TlBrF [Pm, No. 6]; r²SCAN + spin-orbit coupling; hole-band spin splitting 0.00 meV; coefficient α of the SOC-induced valence-band spin splitting 0.10 eV Å; conduction band spin-splitting energy 9 meV; linear spin-splitting coefficient of the conduction band 0.22 eV Å
Sr₃GeO₅ [P4/ncc, No. 130]; r²SCAN + spin-orbit coupling; hole-band spin splitting 0.00 meV; coefficient α of the SOC-induced valence-band spin splitting 0.00 eV Å; conduction band spin-splitting energy 0.00 meV; linear spin-splitting coefficient of the conduction band 0.00 eV Å